r2SCAN meta-GGA predicts that Li8N2Te (space group #109) (remark: signs depend on the cell's orientation) has a NLO coefficient d33 of 1.29 pm/V and a NLO coefficient d31 of -1.17 pm/V.
r2SCAN meta-GGA predicts that sodium tetraphenylborate (space group #121) (remark: signs depend on the cell's orientation) has a NLO coefficient d14 of 0.26 pm/V.
r2SCAN meta-GGA predicts that Bi3TaO7 (space group #20) (remark: signs depend on the cell's orientation) has a NLO coefficient d14 of -1.00 pm/V.
r2SCAN meta-GGA gives BaZn3ScGaO7 (space group P63mc) (remark: signs depend on the cell's orientation) a NLO coefficient d33 of -2.63 pm/V and a NLO coefficient d31 of 1.42 pm/V.
r2SCAN meta-GGA predicts that C6H15NO8 (space group #4) (remark: signs depend on the cell's orientation) has a NLO coefficient d22 of -0.50 pm/V, a NLO coefficient d14 of 0.28 pm/V, a NLO coefficient d16 of -0.17 pm/V and a NLO coefficient d23 of 0.09 pm/V.
r2SCAN meta-GGA gives Cu3TaSe3S (space group #160) (remark: signs depend on the cell's orientation) a NLO coefficient d33 of -9.19 pm/V, a NLO coefficient d22 of 8.93 pm/V and a NLO coefficient d31 of 3.19 pm/V.
r2SCAN meta-GGA predicts that Sr2Ca2SbAsO (space group #107) (remark: signs depend on the cell's orientation) has a NLO coefficient d31 of -3.28 pm/V and a NLO coefficient d33 of 2.09 pm/V.
r2SCAN meta-GGA gives PtP2S6 (space group #5) (remark: signs depend on the cell's orientation) a NLO coefficient d16 of 71.8 pm/V, a NLO coefficient d22 of -64.3 pm/V, a NLO coefficient d23 of 4.79 pm/V and a NLO coefficient d14 of 0.55 pm/V.